Simulation summary

Calculations on V2Ta4C3As3 (space group C2/c, monoclinic) with r²SCAN yield a ΔHf of -0.65 eV per atom. Calculations on Rh6NiV (space group I4/mmm, tetragonal) with r²SCAN yield a ΔHf of -0.19 eV per atom. With MS-B86bl, we obtain for Ti2WO6 (space group C2, monoclinic) (remark: doubtful: it includes the strain energy of another functional's geometry) a ΔHf of -2.33 eV per atom. With r²SCAN, we obtain for MgTl2SiS4 (space group I-42m, tetragonal) a ΔHf of -0.91 eV per atom. Calculations on Tl2PbGeBr6 (space group P21/c) with r2SCAN+rVV10 yield a ΔHf of -0.86 eV per atom. Calculations on Cs2TeCl4Br2 (space group I4/mmm, tetragonal) with r2SCAN+D3(BJ)-ATM yield a ΔHf of -1.54 eV per atom. Calculations on Sr2BaBPO3 (space group P6_3mc, hexagonal) with MACE-MPA-0 (machine-learned potential) yield a ΔHf of -2.41 eV per atom. With DFT-LDA, we obtain for RuCaSrBaO6 (space group I-4, tetragonal) (remark: doubtful: it includes the strain energy of another functional's geometry) a ΔHf of -2.53 eV per atom. Calculations on InAg2Hf (space group Fm-3m, cubic) with GGA-PBEsol yield a ΔHf of -0.09 eV per atom. Calculations on CoIrGeSi3 (space group R3m) with rVV10 (remark: doubtful: it includes the strain energy of another functional's geometry) yield a ΔHf of -0.24 eV per atom. Calculations on Ir5MoHf6 (space group Cmmm, orthorhombic) with r²SCAN yield a ΔHf of -0.90 eV per atom. Calculations on Pa3NaRb4Se8 (space group R-3m, rhombohedral) with r2SCAN+rVV10 yield a ΔHf of -1.59 eV per atom.